{"compound": "SnTi2CaO6", "space_group": "Amm2, no. 38", "system": "conduction electrons", "method": "HSE06+SOC", "maximum power factor per unit relaxation time (PF/τ) at room temperature [×10¹⁰ W/(m K² s)]": 11, "maximum power factor per unit relaxation time (PF/τ) at 600 K [×10¹⁰ W/(m K² s)]": 19, "maximum power factor per unit relaxation time (PF/τ) at 900 K [×10¹⁰ W/(m K² s)]": 24}
{"compound": "Al4CdSb4S", "space_group": "R3m, no. 160", "system": "conduction electrons", "method": "r2SCAN+SOC", "remark": "The undoped crystal's own electrons and holes change the coefficient by 10 μV/K or more up to 10¹⁸ per cm³ at 900 K, and the second set's often at heavier doping and lower temperature too. Those values hang on the gap, and on giving electrons and holes the same relaxation time. r2SCAN usually makes a gap too narrow. HSE06 gives these bands a gap of 1.14 eV", "maximum power factor per unit relaxation time (PF/τ) at room temperature [×10¹⁰ W/(m K² s)]": 1.7, "maximum power factor per unit relaxation time (PF/τ) at 600 K [×10¹⁰ W/(m K² s)]": 10, "maximum power factor per unit relaxation time (PF/τ) at 900 K [×10¹⁰ W/(m K² s)]": 25}
{"compound": "LaCaNS", "space_group": "R3m, no. 160", "system": "conduction electrons", "method": "r2SCAN+SOC", "maximum power factor per unit relaxation time (PF/τ) at room temperature [×10¹⁰ W/(m K² s)]": 15, "maximum power factor per unit relaxation time (PF/τ) at 600 K [×10¹⁰ W/(m K² s)]": 40, "maximum power factor per unit relaxation time (PF/τ) at 900 K [×10¹⁰ W/(m K² s)]": 69}
{"compound": "SmTlSe2", "space_group": "R-3m, no. 166", "system": "mobile holes (h⁺)", "method": "r2SCAN+SOC", "maximum power factor per unit relaxation time (PF/τ) at room temperature [×10¹⁰ W/(m K² s)]": 2.2, "maximum power factor per unit relaxation time (PF/τ) at 600 K [×10¹⁰ W/(m K² s)]": 6.3, "maximum power factor per unit relaxation time (PF/τ) at 900 K [×10¹⁰ W/(m K² s)]": 12}
{"compound": "Al2O3", "space_group": "Pbcn", "system": "electrons", "method": "HSE06+SOC", "maximum power factor per unit relaxation time (PF/τ) at room temperature [×10¹⁰ W/(m K² s)]": 2.5, "maximum power factor per unit relaxation time (PF/τ) at 600 K [×10¹⁰ W/(m K² s)]": 7.1, "maximum power factor per unit relaxation time (PF/τ) at 900 K [×10¹⁰ W/(m K² s)]": 13}
{"compound": "Hf7CeO16", "space_group": "P-1, no. 2", "system": "conduction electrons", "method": "HSE", "remark": "The electrons are so heavy that they may hop rather than move in bands, which the calculation assumes", "maximum power factor per unit relaxation time (PF/τ) at room temperature [×10¹⁰ W/(m K² s)]": 0.44, "maximum power factor per unit relaxation time (PF/τ) at 600 K [×10¹⁰ W/(m K² s)]": 0.39, "maximum power factor per unit relaxation time (PF/τ) at 900 K [×10¹⁰ W/(m K² s)]": 0.32}
{"compound": "Pb2Se5", "space_group": "P1", "system": "holes", "method": "r2SCAN+SOC", "remark": "The undoped crystal's own electrons and holes change the coefficient by 10 μV/K or more up to 10¹⁸ per cm³ at 300 K, up to 10¹⁹ at 600 K and up to 10²⁰ at 900 K, and the second set's often at heavier doping and lower temperature too. Those values, of which some even have their sign reversed, hang on the gap, and on giving electrons and holes the same relaxation time. r2SCAN usually makes a gap too narrow. HSE06 gives these bands a gap of 0.59 eV", "maximum S²σ/τ at room temperature for abs(S) ≥ 100 μV/K [×10¹⁰ W/(m K² s)]": 5.0}
{"compound": "SnInAuS3", "space_group": "Cmcm, no. 63", "system": "mobile holes (h⁺)", "method": "r2SCAN+SOC", "remark": "The undoped crystal's own electrons and holes change the coefficient by 10 μV/K or more up to 10¹⁸ per cm³ at 900 K, and the second set's often at heavier doping and lower temperature too. Those values hang on the gap, and on giving electrons and holes the same relaxation time. r2SCAN usually makes a gap too narrow. HSE06 gives these bands a gap of 1.26 eV", "maximum power factor per unit relaxation time (PF/τ) at 600 K [×10¹⁰ W/(m K² s)]": 15, "maximum power factor per unit relaxation time (PF/τ) at 900 K [×10¹⁰ W/(m K² s)]": 28}
{"compound": "AgZn3InS5", "space_group": "P1", "system": "holes", "method": "r2SCAN+SOC", "maximum S²σ/τ at room temperature for abs(S) ≥ 100 μV/K [×10¹⁰ W/(m K² s)]": 6.9}
{"compound": "Sn3S4", "space_group": "C2/m, no. 12", "system": "mobile holes (h⁺)", "method": "r2SCAN+SOC", "remark": "The undoped crystal's own electrons and holes change the coefficient by 10 μV/K or more up to 10¹⁸ per cm³ at 600 K and up to 10¹⁹ at 900 K, and the second set's often at heavier doping and lower temperature too. Those values, of which some even have their sign reversed, hang on the gap, and on giving electrons and holes the same relaxation time. r2SCAN usually makes a gap too narrow. HSE06 gives these bands a gap of 0.73 eV", "maximum S²σ/τ at room temperature for abs(S) ≥ 100 μV/K [×10¹⁰ W/(m K² s)]": 4.0, "maximum S²σ/τ at 600 K for abs(S) ≥ 100 μV/K [×10¹⁰ W/(m K² s)]": 23}
{"compound": "InBiSe2", "space_group": "C2/m, no. 12", "system": "conduction electrons", "method": "HSE06+SOC", "maximum power factor per unit relaxation time (PF/τ) at room temperature [×10¹⁰ W/(m K² s)]": 1.8, "maximum power factor per unit relaxation time (PF/τ) at 600 K [×10¹⁰ W/(m K² s)]": 6.0, "maximum power factor per unit relaxation time (PF/τ) at 900 K [×10¹⁰ W/(m K² s)]": 11}
{"compound": "B8O", "space_group": "Cm, no. 8", "system": "mobile holes (h⁺)", "method": "r2SCAN+SOC", "maximum power factor per unit relaxation time (PF/τ) at room temperature [×10¹⁰ W/(m K² s)]": 22, "maximum power factor per unit relaxation time (PF/τ) at 600 K [×10¹⁰ W/(m K² s)]": 56, "maximum power factor per unit relaxation time (PF/τ) at 900 K [×10¹⁰ W/(m K² s)]": 87}
{"compound": "C6H4CdN4S2", "space_group": "P21/m", "system": "holes", "method": "HSE06+SOC", "maximum power factor per unit relaxation time (PF/τ) at room temperature [×10¹⁰ W/(m K² s)]": 13, "maximum power factor per unit relaxation time (PF/τ) at 600 K [×10¹⁰ W/(m K² s)]": 19, "maximum power factor per unit relaxation time (PF/τ) at 900 K [×10¹⁰ W/(m K² s)]": 20}
{"compound": "NASICON-type CaZr4P6O24", "system": "conduction electrons", "method": "r2SCAN+SOC", "remark": "The electrons are so heavy that they may hop rather than move in bands, which the calculation assumes", "maximum power factor per unit relaxation time (PF/τ) at room temperature [×10¹⁰ W/(m K² s)]": 4.3, "maximum power factor per unit relaxation time (PF/τ) at 600 K [×10¹⁰ W/(m K² s)]": 3.8, "maximum power factor per unit relaxation time (PF/τ) at 900 K [×10¹⁰ W/(m K² s)]": 3.8}
{"compound": "TiSr2O4", "space_group": "P21/c, no. 14", "system": "conduction electrons", "method": "r2SCAN+SOC", "maximum power factor per unit relaxation time (PF/τ) at room temperature [×10¹⁰ W/(m K² s)]": 7.4, "maximum power factor per unit relaxation time (PF/τ) at 600 K [×10¹⁰ W/(m K² s)]": 13, "maximum power factor per unit relaxation time (PF/τ) at 900 K [×10¹⁰ W/(m K² s)]": 15}
{"compound": "triclinic CaSi2O5", "system": "mobile holes (h⁺)", "method": "r2SCAN+SOC", "maximum power factor per unit relaxation time (PF/τ) at room temperature [×10¹⁰ W/(m K² s)]": 8.0, "maximum power factor per unit relaxation time (PF/τ) at 600 K [×10¹⁰ W/(m K² s)]": 11, "maximum power factor per unit relaxation time (PF/τ) at 900 K [×10¹⁰ W/(m K² s)]": 12}
{"compound": "spinel ZnY2Se4", "system": "mobile holes (h⁺)", "method": "r2SCAN+SOC", "remark": "The undoped crystal's own electrons and holes change the coefficient by 10 μV/K or more up to 10¹⁸ per cm³ at 600 K and up to 10¹⁹ at 900 K, and the second set's often at heavier doping and lower temperature too. Those values, of which some even have their sign reversed, hang on the gap, and on giving electrons and holes the same relaxation time. r2SCAN usually makes a gap too narrow. HSE06 gives these bands a gap of 0.91 eV", "maximum power factor per unit relaxation time (PF/τ) at room temperature [×10¹⁰ W/(m K² s)]": 6.1, "maximum power factor per unit relaxation time (PF/τ) at 600 K [×10¹⁰ W/(m K² s)]": 16, "maximum power factor per unit relaxation time (PF/τ) at 900 K [×10¹⁰ W/(m K² s)]": 28}
{"compound": "Ruddlesden-Popper Sr2HfO4", "space_group": "I4/mmm", "system": "electrons", "method": "HSE06+SOC", "maximum power factor per unit relaxation time (PF/τ) at room temperature [×10¹⁰ W/(m K² s)]": 8.7, "maximum power factor per unit relaxation time (PF/τ) at 600 K [×10¹⁰ W/(m K² s)]": 20, "maximum power factor per unit relaxation time (PF/τ) at 900 K [×10¹⁰ W/(m K² s)]": 33}
{"compound": "CdCu2SiTe2S2", "space_group": "Fmm2, no. 42", "system": "conduction electrons", "method": "HSE06+SOC", "maximum S²σ/τ at room temperature for abs(S) ≥ 100 μV/K [×10¹⁰ W/(m K² s)]": 3.6}
{"compound": "GaBiO3", "space_group": "R3c, no. 161", "system": "mobile holes (h⁺)", "method": "r2SCAN+SOC", "maximum power factor per unit relaxation time (PF/τ) at room temperature [×10¹⁰ W/(m K² s)]": 37, "maximum power factor per unit relaxation time (PF/τ) at 600 K [×10¹⁰ W/(m K² s)]": 59, "maximum power factor per unit relaxation time (PF/τ) at 900 K [×10¹⁰ W/(m K² s)]": 62}
{"compound": "defect chalcopyrite Ga2CdSe4", "system": "mobile holes (h⁺)", "method": "r2SCAN+SOC", "maximum power factor per unit relaxation time (PF/τ) at room temperature [×10¹⁰ W/(m K² s)]": 11, "maximum power factor per unit relaxation time (PF/τ) at 600 K [×10¹⁰ W/(m K² s)]": 31, "maximum power factor per unit relaxation time (PF/τ) at 900 K [×10¹⁰ W/(m K² s)]": 47}
{"compound": "NaBS2", "space_group": "R-3c", "system": "holes", "method": "HSE06+SOC", "maximum power factor per unit relaxation time (PF/τ) at room temperature [×10¹⁰ W/(m K² s)]": 8.1, "maximum power factor per unit relaxation time (PF/τ) at 600 K [×10¹⁰ W/(m K² s)]": 22, "maximum power factor per unit relaxation time (PF/τ) at 900 K [×10¹⁰ W/(m K² s)]": 31}
{"compound": "tetragonal TiBaO3", "system": "mobile holes (h⁺)", "method": "HSE06+SOC", "maximum power factor per unit relaxation time (PF/τ) at room temperature [×10¹⁰ W/(m K² s)]": 14, "maximum power factor per unit relaxation time (PF/τ) at 600 K [×10¹⁰ W/(m K² s)]": 28, "maximum power factor per unit relaxation time (PF/τ) at 900 K [×10¹⁰ W/(m K² s)]": 47}
{"compound": "Ba2TeF2", "space_group": "I4/mmm, no. 139", "system": "conduction electrons", "method": "r2SCAN+SOC", "maximum S²σ/τ at 600 K for abs(S) ≥ 100 μV/K [×10¹⁰ W/(m K² s)]": 11, "maximum S²σ/τ at 900 K for abs(S) ≥ 100 μV/K [×10¹⁰ W/(m K² s)]": 24}